Computed values

* orthorhombic ordered ZrTa₀.₅Nb₀.₅Ge in Immm, #71: r2SCAN unit-cell volume (12 atoms) 223.5 Å³